Cs2EuNb6Br18 in R-3, #148 | r²SCAN+rVV10 | magnetic moment: 6.94 μB/formula unit
pyrophyllite (AlSi2O5(OH)) in P-1, #2 | r²SCAN+D4 | magnetic moment: 0.00 μB/formula unit
Cs2MnP2O7 in Cc, #9 | DFT (r2SCAN) | magnetic moment: 0.00 μB/formula unit
Mg2SbI in I-42d, #122 | r²SCAN+rVV10 | magnetic moment: 0.00 μB/formula unit
Y3GaO6 in Cmc2_1, #36 | HSEsol | magnetic moment: 0.00 μB/formula unit
Ag3InSb2 in Cmcm | r²SCAN+rVV10 | magnetic moment: 0.00 μB/formula unit
TiSi2 in Fm-3m, #225 | DFT (r2SCAN) (remark: another spin order may be lower) | magnetic moment: 0.73 μB/formula unit
Sc2Sn2O5 in P2_1/c, #14 | r²SCAN+rVV10 | magnetic moment: 0.00 μB/formula unit